rVV10 run on triclinic C10H15N3S8 (space group P1) (remark: doubtful) finished: CBM effective mass = 3.02 m_0
DFT (r2SCAN) run on rhombohedral intermetallic Pd3PtIn4 (space group R3) finished: C_abs/V of a small sphere in water (400–700 nm) = 17 μm²/μm³, C_abs/V of a small sphere in water (700–1350 nm) = 4.9 μm²/μm³
r2SCAN, Reuss's bound at 300 K run on cubic cesium sodium erbium fluoride (Cs2NaErF6) (space group Fm-3m) finished: bulk modulus (Reuss bound) at 300 K calculated with r²SCAN = 33.1 GPa
MACE-MPA-0 (machine-learned potential) run on rhombohedral barium lanthanum niobium oxide (Ba2LaNbO6) (space group R-3), (0001) in-plane biaxial strain of -0.8% finished: strain energy Es = 1.354 meV per atom, average in-plane stress (tensile positive) = -1.619 GPa